Compound & Symmetry & Theory & Result \\
\hline
filled skutterudite CeFe4P12 & Im-3 & r²SCAN+D3 & cell volume per atom 13.5 Å^3/atom \\
La$_{8}$CN$_{3}$ & C2/m, No. 12 & r²SCAN+rVV10 & number of interstitial electrons per formula unit 0.17 \\